r2SCAN+U gives triclinic Fe₂InO₆Sn (P1, no. 1) (for T = 300 K) a median free path (heat carriers) of 65 nm, a median speed (heat carriers) of 3.2 km/s and a median lifetime (heat carriers) of 15 ps. DFT (PBEsol) predicts that rhombohedral AsKLiTl (R3m, no. 160) has a hole mass (harmonic mean over directions) of 0.465 m_e. optB88-vdW gives orthorhombic CHf₃N₂Nb (Imm2, no. 44) (uniaxial strain ε = +0.5% along [001]) a density of states within about 0.2 eV of the Fermi level of 0.444 states/eV per atom. hybrid DFT (HSE06) predicts that Y2Hf3N6 (C2/m) has a volume of 13.8 Å³ per atom. r2SCAN with hybrid band edges predicts that amorphous Ti0.6Ba0.4O1.6 on GaN (remark: a learned potential made the glass) has a hole barrier of 0.892 eV. DFT (r2SCAN) gives tetragonal Mg₂P₄SiSn (I-4, no. 82) a rms displacement along one axis at 0 K (Mg) of 0.060 Å, a rms displacement along one axis at 0 K (Sn) of 0.038 Å, a rms displacement along one axis at 0 K (Si) of 0.049 Å and a rms displacement along one axis at 0 K (P) of 0.051 Å. DFT (r2SCAN) predicts that rhombohedral GaMg₂Ni₃ (R-3m, no. 166) has an elastic constant (C11) of 222 GPa, an elastic constant (C12) of 69.8 GPa, an elastic constant (C13) of 75.9 GPa, an elastic constant (C33) of 248 GPa, an elastic constant (C44) of 63.6 GPa and an elastic constant (C14) of 14.5 GPa. DFT (r2SCAN) predicts that hexagonal FeHf₂V₃ (P6₃/mmc, no. 194) has a net magnetic moment of 0.00 μB per atom. DFT (r2SCAN) predicts that orthorhombic GaGdRh (Cmcm, no. 63) has a density of states within about 0.2 eV of the Fermi level of 0.451 states/eV per atom, a spin polarisation near the Fermi level of 9.69 % and a largest spin moment on one atom of 6.900 μB. r2SCAN+rVV10 predicts that Bi2S3 (R-3m) (at 300 K) has a median free path (heat carriers) of 34 nm, a median speed (heat carriers) of 1.7 km/s and a median lifetime (heat carriers) of 16 ps. DFT (r2SCAN) gives hexagonal Ir₆NbV (P-6m2, no. 187) a volume of 14.3 Å³ per atom. r2SCAN+rVV10 gives monoclinic C₈H₁₂N₂O₆ (P2₁, no. 4) a hole mass (at 16° from a) of 13 m_e and a hole mass (at 16° from the normal to the ab plane) of 32 m_e. DFT (r2SCAN) predicts that aluminate sodalite Al₆Ca₄O₁₆W (I-43m, no. 217) (remark: has imaginary modes; without LO-TO splitting) has a highest zone-center phonon frequency of 993 cm⁻¹. DFT (r2SCAN) predicts that α-ILiO₃ has a largest shear thickness coupling k2 of 43.0 %, a largest clamped film e31f of 0.65 C/m² and a largest harvesting figure of 5.6 GPa. hybrid DFT (HSE06) gives triclinic Hf₂N₂O (P1, no. 1) a theoretical least direct gap of 3.12 eV, a theoretical band gap with spin-orbit coupling of 3.05 eV and a theoretical least direct gap with spin-orbit coupling of 3.12 eV. DFT (r2SCAN) predicts that LaMg2Zn2Sn2 (R-3m) has a formation energy of -0.34 eV per atom. HISS gives cubic Mn₈N (Fm-3m, no. 225) a theoretical band gap of 0.00 eV. PET-OMAD-S (machine-learned potential) predicts that tetragonal GeMg₂ (P4/nmm, no. 129) has a bulk modulus of 49 GPa. Measurements on GeMg2 (Fm-3m) find a bulk modulus of 54.6 GPa (Voigt average from measured stiffnesses). hybrid DFT (HSE06) gives niobium substituting for zirconium in melt-quenched amorphous Zr₀.₁₈₁₈Al₀.₁₈₁₈O₀.₆₃₆₄ (site average) (remark: this method missed its lab check; a learned potential made the glass) a vertical level above valence band (charge +1 to 0) of 4.87 eV, a vertical level below conduction band (charge +1 to 0) of 0.41 eV, a vertical level above valence band (charge 0 to +1) of 2.48 eV, a vertical level below conduction band (charge 0 to +1) of 2.79 eV, a vertical level above valence band (charge -1 to 0) of 3.30 eV and a vertical level below conduction band (charge -1 to 0) of 1.97 eV. PET-OMat-S (machine-learned potential) gives V3Ga2 (P4/mbm) a lowest optical phonon at the zone centre (negative if imaginary) of 94.51 cm⁻¹. r2SCAN+rVV10 with HSE06 band edges predicts that Pb (110)/CoCr₂O₄ (110) (remark: this method failed a lab check: a barrier's change between two metals on one substrate) has an electron barrier of 1.84 eV and a hole barrier of 2.02 eV. r2SCAN+rVV10 gives tetragonal GaInTe₄Zn (I-4, no. 82) an isochoric specific heat at 298 K of 0.222 J/(g K). r2SCAN+U gives trigonal Ac₃Mn₂NaO₉ (P-3m1, no. 164) a nearest neighbours (Mn–O) of 1.82 Å, a nearest neighbours (Na–O) of 2.14 Å and a nearest neighbours (Ac–O) of 2.78 Å. DFT (r2SCAN) gives tetragonal AgPtRh (P4/nmm, no. 129) a unscreened plasma energy of free electrons of 5.95 eV, a least unscreened plasma energy over polarisations of 4.66 eV, a lowest plasmon of 22.38 eV, a plasmonic quality −ε1/ε2 at 633 nm of 0.80, a sunlight absorbed by an opaque piece of 24 % and a daylight through a 10 nm film of 16 %.